Simulation summary

Er (0001)/Ba₂ZrO₄ (001) stack by r2SCAN+rVV10 → d_min (film–substrate) 2.18 Å, dipole-induced potential shift at the interface 3.07 eV
Nb₅Se₄ (100)/CuGaS₂ (103) stack by r2SCAN+rVV10 → d_min (film–substrate) 2.38 Å, dipole-induced potential shift at the interface -1.52 eV
BaPd (010)/Bi₂O₂Se (101) stack by r2SCAN+rVV10 → d_min (film–substrate) 2.50 Å
NbP (001)/Li (100) stack by r2SCAN+rVV10 → d_min (film–substrate) 2.47 Å
LaGa₂ (101̄2)/ZnSnSb₂ (110) stack by r2SCAN+rVV10 → d_min (film–substrate) 2.46 Å, dipole-induced potential shift at the interface -1.78 eV
Im-3m Nb(110) on P63mc AlN(10-10) by r2SCAN+rVV10 → d_min (film–substrate) 2.13 Å, dipole-induced potential shift at the interface 0.944 eV
Ti₂AlN (0001)/AlP (111)A stack by r2SCAN+rVV10 → d_min (film–substrate) 2.49 Å, dipole-induced potential shift at the interface 1.16 eV
Er (0001)/CdTe (110) stack by r2SCAN+rVV10 → d_min (film–substrate) 2.92 Å, dipole-induced potential shift at the interface -0.801 eV
P-3m1 CaMg2As2(0001) on P-6c2 BaTiSi3O9(0001) by r2SCAN+rVV10 → d_min (film–substrate) 1.91 Å, dipole-induced potential shift at the interface -1.49 eV
I4/mmm TaNi2(001) on Fm-3m CaO(100) by r2SCAN+rVV10 → d_min (film–substrate) 2.03 Å, dipole-induced potential shift at the interface 3.61 eV
Ga (001)/Ga₂Te₅ (101) stack by r2SCAN+rVV10 → d_min (film–substrate) 2.45 Å, dipole-induced potential shift at the interface -0.23 eV
Ag (111)/Rb₂S (111) stack by r2SCAN+rVV10 → d_min (film–substrate) 3.28 Å, dipole-induced potential shift at the interface 1.73 eV